Calculated properties

DFT (r2SCAN) gives Zr₆CoZn₅ (space group Immm) a largest local spin moment inside an integration sphere of 1.79 μ_B.